When tetragonal AlCuPt2 (P4/mmm) is calculated with DFT-r2SCAN, the states at the Fermi level is 0.18 per eV per atom.
When MgAlON (Pca21) (at 600 K) is calculated with DFT-r2SCAN, the lattice thermal conductivity is 30 W/(m K), the isotopically pure lattice thermal conductivity is 31 W/(m K), the lattice thermal conductivity in 100 nm grains is 20 W/(m K), the lattice thermal diffusivity is 9.1 mm²/s, the isochoric heat capacity is 3.32 MJ/(m³ K) and the heat capacity weighted anharmonic linewidth percent of frequency is 0.88.
We ran DFT-HSE06 on rhombohedral C2CaO6Sn (R-3) ((0001) plane strained biaxially by +3%) and found that its calculated band gap is 4.97 eV.
When triclinic InS3SbSe (P1) is calculated with SCAN0, the calculated band gap is 3.65 eV.
When Cs2RbVOF5 (I4mm) is calculated with r2SCAN+U, the electron density of states mass is 6.2 m_e, the effective density of conduction states at 300 K is 3.9e+20 per cm³, the distance to the next conduction band of its spin is 0.00 eV, the distance to the conduction bottom of the other spin is 0.77 eV, the hole density of states mass is 19 m_e and the effective density of valence states at 300 K is 2.1e+21 per cm³.
We ran rev-vdW-DF2 on orthorhombic TaTiW2 (Imm2) and found that its density of states within about 0.2 eV of the Fermi level is 0.918 states/eV per atom and its mean Fermi velocity is 4.187 10⁵ m/s.
We ran DFT-PBEsol on CsNaPdH2 (I4mm) (remark: doubtful: two programs disagree under PBEsol) and found that its mean electronic relative permittivity is 8.161 and its long-wavelength refractive index (mean over directions) is 2.857.
We ran r2SCAN with HSE06 band edges on a substitutional Sb impurity at the Te site in monoclinic CaO5Te2 (P2_1/c) (4e (0.35, 0.14, 0.49)) and found that its unpaired electrons (charge +1) is 0.00, its unpaired electrons (charge 0) is 1 and its unpaired electrons (charge -1) is 0.00.
When monoclinic Ba6NZn2 (P2_1/c) is calculated with DFT-r2SCAN, the states at the Fermi level is 0.40 per eV per atom.
When orthorhombic H2STh (Pmmn) is calculated with DFT-r2SCAN, the lattice thermal conductivity along a at 300 K by the Boltzmann equation in r2SCAN is 19.58 W/(m K), the lattice thermal conductivity along b at 300 K by the Boltzmann equation in r2SCAN is 14.35 W/(m K), the lattice thermal conductivity along c at 300 K by the Boltzmann equation in r2SCAN is 8.60 W/(m K), the free path beyond which half of the heat is carried at 300 K by the Boltzmann equation in r2SCAN is 56.1 nm, the mean lattice thermal conductivity with one isotope of each element at 300 K by the Boltzmann equation in r2SCAN is 14.21 W/(m K) and the share of the heat-carrying phonons' scattering that is by four-phonon collisions at 300 K by the Boltzmann equation in r2SCAN is 2.6 %.
When Ca3PbSe4 (Pm-3m) is calculated with evGW0 from r2SCAN, the least direct gap by evGW0 is 1.97 eV.
We ran r2SCAN+rVV10 on monoclinic As4Ca3Sr2 (P2_1/c) (T = 300 K) and found that its frequency below which heat is carried (50%) is 43 cm-1 and its frequency below which heat is carried (90%) is 117 cm-1.
When tetragonal La2O2Sb (I4/mmm) is calculated with DFT-r2SCAN, the elastic constant (C11) is 119 GPa, the elastic constant (C12) is 55.7 GPa, the elastic constant (C13) is 39.3 GPa, the elastic constant (C33) is 102 GPa, the elastic constant (C44) is 24.6 GPa and the elastic constant (C66) is 49.7 GPa.
We ran rev-vdW-DF2 on rhombohedral H3Pd4 (R-3m) and found that its magnetic moment is 0.00 μB per atom.
We ran DFT-PBEsol on NbRh (Pm-3m) and found that its density of states within about 0.2 eV of the Fermi level is 1.701 states/eV per atom and its mean Fermi velocity is 4.064 10⁵ m/s.
We ran r2SCAN+U on rhombohedral dimanganese trioxide (R-3) and found that its distance to the next valence band of its spin is 0.04 eV.
When a N-on-Ge antisite in orthorhombic GeN6Sr7 (Pbcn) (at the chemical potentials of the host's decomposition phases) is calculated with r2SCAN with HSE06 band edges, the formation energy with Fermi level at valence band top (charge -1) is 6.45 eV, the formation energy with Fermi level at valence band top (charge -2) is 8.65 eV and the formation energy with Fermi level at valence band top (charge -3) is 11.15 eV.
When orthorhombic Al3CoCu2Hf2Zr (Amm2) is calculated with DFT-r2SCAN, the elastic constant (C11) is 200 GPa, the elastic constant (C12) is 110 GPa, the elastic constant (C13) is 120 GPa, the elastic constant (C22) is 232 GPa, the elastic constant (C23) is 90.1 GPa and the elastic constant (C33) is 228 GPa.
When La2In3Ge2 (C2/m) is calculated with DFT-r2SCAN, the interband ε2 (3 eV) is 16 and the interband ε2 (5 eV) is 7.9.
When triclinic Ba13Bi11O36 (P-1) is calculated with DFT-r2SCAN, the states at Fermi level with spin-orbit coupling is 0.13 per eV per atom.
We ran DFT-r2SCAN on monoclinic ErHo2O6Rb3 (C2/m) and found that its volume is 16.7 Å³ per atom.
We ran r2SCAN+rVV10 on a-Hf0.6W0.4Ox (remark: a learned potential made the glass; the cells have voids) and found that its mean Born charge (Hf) is 5.19 e, its mean Born charge (O) is -2.19 e and its mean Born charge (W) is 5.34 e.
We ran DFT-PBEsol on Al4NPAs2 (P-42m) (-1% biaxial strain in the (001) plane) and found that its density of states within about 0.2 eV of the Fermi level is 0.045 states/eV per atom, its energy relative to the unstrained cell is 1.654 meV/atom and its mean in-plane stress, positive in tension is -1.426 GPa.
When tetragonal Rh2SrZn9 (I4_1/amd) is calculated with DFT-r2SCAN, the unscreened plasma energy of free electrons is 3.73 eV, the least unscreened plasma energy over polarisations is 3.67 eV, the lowest plasmon is 12.29 eV, the plasmonic quality −ε1/ε2 at 633 nm is 0.48, the sunlight absorbed by an opaque piece is 31 % and the daylight through a 10 nm film is 25 %.
When the 193Ir Mössbauer spectrum of Ti3Ir (Immm) is calculated with DFT-r2SCAN, the isomer shift against Ir metal (Ir) is 1.73 mm/s.
When monoclinic Ca8Ir2Pt (Cm) is calculated with DFT-r2SCAN, the states at the Fermi level per eV per atom of its element (Ca 3d) is 0.43, the states at the Fermi level per eV per atom of its element (Ir 5d) is 0.24 and the states at the Fermi level per eV per atom of its element (Pt 5d) is 0.12.
When hexagonal MnSnZr (P6_3/mmc) is calculated with r2SCAN with spin–orbit coupling, the spin magnetisation is 0.66 T.
We ran DFT-r2SCAN on tetragonal Co2Ge2LaMg (P4mm) and found that its elastic constant (C11) is 166 GPa, its elastic constant (C12) is 28.6 GPa, its elastic constant (C13) is 54.1 GPa, its elastic constant (C33) is 104 GPa, its elastic constant (C44) is 30.0 GPa and its elastic constant (C66) is 49.3 GPa.
We ran DFT-HSE06 on orthorhombic NiSi2V2 (Immm) and found that its calculated band gap is 0.00 eV.
We ran DFT-r2SCAN on BiAl2S4 (P4/nnc) (at 300 K) and found that its frequency below which heat is carried (50%) is 34 cm-1 and its frequency below which heat is carried (90%) is 221 cm-1.
We ran r2SCAN+rVV10 on rhombohedral C12H24Al2F12N24Zn3 (R-3) and found that its distance to the next valence band is 0.02 eV.
We ran DFT-r2SCAN on Cs2Li2CeO4 (C2/m) and found that its energy above hull is 0.0 meV/atom, its cohesive energy is 4.57 eV/atom and its density is 5.35 g/cm³.